Computed values

Compound; Space group; System; Method; Remark; Result; lab value
rhombohedral CsS₂Tm; R3̄m, No. 166; point defect Tm_Cs; r2SCAN+rVV10 with HSE06 band edges; "further charges may be stable; 4f levels left out"; "(+/2+) charge transition level above the VBM 2.22 eV; (+/2+) charge transition level below the CBM 0.78 eV"; -
monoclinic Ag₃BiCd₂O₆; C2/m, No. 12; point defect Sn_Bi; r2SCAN with HSE06 band edges; -; "(−/0) charge transition level above the VBM 0.27 eV; (−/0) charge transition level below the CBM 0.49 eV"; -
orthorhombic BaS₃Sn; Pnma, No. 62; point defect F_S, 4c position, (x, y, z) = (0.21, 0.25, 0.79); hybrid DFT (HSE06); further charges may be stable; "(−/+) charge transition level above the VBM 1.56 eV; (−/+) charge transition level below the CBM 0.13 eV"; -
non-crystalline O₀.₆₆₆₇Ti₀.₃₃₃₃; -; point defect Nᵢ, site average; hybrid DFT (HSE06); "this method failed its lab check; a learned potential made the glass"; "(3−/2−) charge transition level above the VBM 2.43 eV; (3−/2−) charge transition level below the CBM 1.81 eV; (2−/0) charge transition level above the VBM 3.34 eV; (2−/0) charge transition level below the CBM 0.90 eV; (3−/−) charge transition level above the VBM 3.10 eV; (3−/−) charge transition level below the CBM 1.14 eV"; -
orthorhombic NO₃PSr₂; Pnma, No. 62; point defect Oᵢ; r2SCAN with HSE06 band edges; -; "(2−/0) charge transition level above the VBM 2.98 eV; (2−/0) charge transition level below the CBM 2.27 eV"; -
orthorhombic H₂O₂Sr; Pnma, No. 62; point defect Tm_Sr; hybrid DFT (HSE06); "further charges may be stable; 4f levels left out"; "(−/+) charge transition level above the VBM 5.81 eV; (−/+) charge transition level below the CBM 0.11 eV"; -
monoclinic BLi₃O₃; P2₁/c, No. 14; point defect Oᵢ; r2SCAN with HSE06 band edges; further charges may be stable; "(0/+) charge transition level above the VBM 0.66 eV; (0/+) charge transition level below the CBM 6.61 eV; (2−/0) charge transition level above the VBM 3.17 eV; (2−/0) charge transition level below the CBM 4.10 eV"; -
SrZr(PO4)2; P-1; interstitial Sr; r2SCAN with HSE06 band edges; further charges may be stable; "(+/2+) charge transition level above the VBM 4.88 eV; (+/2+) charge transition level below the CBM 1.22 eV"; -
tetragonal AgInMg₂S₄; I4̄2m, No. 121; point defect F_S; r2SCAN with HSE06 band edges; further charges may be stable; "(−/+) charge transition level above the VBM 1.86 eV; (−/+) charge transition level below the CBM 0.96 eV"; -
beta-In₂S₃; -; point defect Inᵢ; hybrid DFT (HSE06); further charges may be stable; "(2+/3+) charge transition level above the VBM 1.72 eV; (2+/3+) charge transition level below the CBM 0.15 eV; (+/2+) charge transition level above the VBM 1.80 eV; (+/2+) charge transition level below the CBM 0.07 eV; (0/+) charge transition level above the VBM 1.85 eV; (0/+) charge transition level below the CBM 0.02 eV"; -
monoclinic S₅SeSr₆; C2/m, No. 12; point defect F_Se; hybrid DFT (HSE06); -; "(0/+) charge transition level above the VBM 3.30 eV; (0/+) charge transition level below the CBM 0.05 eV"; -
orthorhombic RbOH·H₂O; Cmc2₁, No. 36; point defect Cl_O, Wyckoff site 4a, x = 0, y = 0.16, z = 0.49; hybrid DFT (HSE06); -; "(−/+) charge transition level above the VBM 4.24 eV; (−/+) charge transition level below the CBM 1.90 eV"; -
non-crystalline O₀.₅₇₁₄In₀.₁₄₂₉Ga₀.₁₄₂₉Zn₀.₁₄₂₉; -; point defect Tl_Ga, site average; DFT (r2SCAN); "the same calculation in HSE06 failed its lab check; a learned potential made the glass"; "(0/+) charge transition level above the VBM 0.00 eV; (−/0) charge transition level above the VBM 1.98 eV; (2−/−) charge transition level above the VBM 1.40 eV; (2−/0) charge transition level above the VBM 1.72 eV"; -
4H-CSi; -; Cl_C-V_C pair; hybrid DFT (HSE06); "Cl_C–v_C(0) has rearranged away from the named sites; Cl_C–v_C(-1) has rearranged away from the named sites"; "(−/0) charge transition level above the VBM 2.90 eV; (−/0) charge transition level below the CBM 0.24 eV"; -
SrZn2As2; P-3m1; Zn vacancy; r2SCAN with HSE06 band edges; -; "(−/0) charge transition level above the VBM 0.01 eV; (−/0) charge transition level below the CBM 1.13 eV; (2−/−) charge transition level above the VBM 0.06 eV; (2−/−) charge transition level below the CBM 1.08 eV"; -
tetragonal Ba₃O₇Sn₂; I4/mmm, No. 139; point defect Sn_Ba, Wyckoff position 4e at (0, 0, 0.19); r2SCAN with HSE06 band edges; further charges may be stable; "(0/2+) charge transition level above the VBM 2.02 eV; (0/2+) charge transition level below the CBM 1.52 eV"; -
orthorhombic BaF₄Mg; Cmc2₁, No. 36; point defect Fe_Mg; r2SCAN with HSE06 band edges; -; "(−/0) charge transition level above the VBM 8.12 eV; (−/0) charge transition level below the CBM 1.19 eV; (3−/−) charge transition level above the VBM 8.39 eV"; -
AgMg2InSe4; I-42m; Mg on Ag's site; hybrid DFT (HSE06); -; "(0/+) charge transition level above the VBM 2.18 eV; (0/+) charge transition level below the CBM 0.04 eV"; -
orthorhombic Ge₃O₈Sn; Immm, No. 71; point defect F_O, Wyckoff position 4j (0.5, 0, 0.31); hybrid DFT (HSE06); further charges may be stable; "(0/+) charge transition level above the VBM 3.28 eV; (0/+) charge transition level below the CBM 0.02 eV"; -
Zn4TeSe3; R3m; Te vacancy; DD-RSH-CAM; -; "(0/2+) charge transition level above the VBM 0.32 eV; (0/2+) charge transition level below the CBM 1.68 eV; (2−/0) charge transition level above the VBM 1.88 eV; (2−/0) charge transition level below the CBM 0.13 eV"; -
monoclinic B₃O₉RbZn₄; P2/c, No. 13; point defect Mn_Zn, 4g site at (0.21, 0.33, 0.56); r2SCAN with HSE06 band edges; -; "(+/2+) charge transition level above the VBM 0.79 eV; (+/2+) charge transition level below the CBM 3.98 eV; (0/+) charge transition level above the VBM 1.66 eV; (0/+) charge transition level below the CBM 3.10 eV"; -
orthorhombic LiO₃Ta; Pnma, No. 62; point defect C_O, Wyckoff 8d, x = 0.2, y = 0.6, z = 0.71; hybrid DFT (HSE06); -; "(2−/−) charge transition level above the VBM 3.03 eV; (2−/−) charge transition level below the CBM 1.21 eV"; -
triclinic HfO₄Ti; P1̄, No. 2; vanadium incorporated on the Hf sublattice; hybrid DFT (HSE06); further charges may be stable; "(3−/2−) charge transition level above the VBM 4.10 eV; (3−/2−) charge transition level below the CBM 0.85 eV"; -
Ba2ScO3F; I4mm; Ba on Sc's site; r2SCAN with HSE06 band edges; further charges may be stable; "(−/0) charge transition level above the VBM 1.35 eV; (−/0) charge transition level below the CBM 3.69 eV"; -
wurtzite GaN; -; point defect Cd_Ga; hybrid DFT (HSE06); -; "(−/0) charge transition level above the VBM 0.47 eV; (−/0) charge transition level below the CBM 2.73 eV"; "GaN (P63mc): defect level above the valence band 550 meV (for Cd, acceptor on Ga site, low concentration); GaN (wurtzite, P63mc): defect level above the valence band 0.56 eV (for Cd, acceptor, Ga site)"
Ca2SiSe4; Pnma; Br on Se's site, site 4c at 0.41 0.25 0.25; r2SCAN+rVV10 with HSE06 band edges; -; "(0/+) charge transition level above the VBM 2.26 eV; (0/+) charge transition level below the CBM 1.19 eV; (−/0) charge transition level above the VBM 2.72 eV; (−/0) charge transition level below the CBM 0.73 eV"; -
monoclinic Na₂O₅Te₂; C2/c, No. 15; point defect Pr_Na, crystallographic site 8f, atomic coordinates (0.17, 0.01, 0.71); DD-RSH-CAM; "further charges may be stable; 4f levels left out"; "(0/2+) charge transition level above the VBM 3.48 eV; (0/2+) charge transition level below the CBM 1.92 eV"; -
hexagonal Ba₃N₂Sb₂Sr₃; P6₃/mmc, No. 194; point defect V_Sb, Wyckoff site 2a, x = 0, y = 0, z = 0; r2SCAN+rVV10 with HSE06 band edges; further charges may be stable; "(+/2+) charge transition level above the VBM 0.63 eV; (+/2+) charge transition level below the CBM 0.72 eV; (0/+) charge transition level above the VBM 1.34 eV; (0/+) charge transition level below the CBM 0.01 eV"; -
tetragonal Mg₂S₄SeZn₃; I4̄m2, No. 119; point defect N_Se; hybrid DFT (HSE06); further charges may be stable; "(−/0) charge transition level above the VBM 0.72 eV; (−/0) charge transition level below the CBM 2.81 eV"; -
monoclinic AsAuO₄; C2/c, No. 15; point defect S_O, crystallographic site 8f, atomic coordinates (0.02, 0.23, 0.07); r2SCAN with HSE06 band edges; -; "(0/+) charge transition level above the VBM 0.86 eV; (0/+) charge transition level below the CBM 2.86 eV"; -
orthorhombic Ba₂Sb₂Zn; Ibam, No. 72; point defect Li_Zn; DD-RSH-CAM; -; "(−/0) charge transition level above the VBM 0.02 eV; (−/0) charge transition level below the CBM 0.85 eV"; -
Ba2CaUO6; C2/m; F on O's site, site 4i at 0.27 0 0.19; hybrid DFT (HSE06); -; "(0/+) charge transition level above the VBM 2.58 eV; (0/+) charge transition level below the CBM 1.54 eV"; -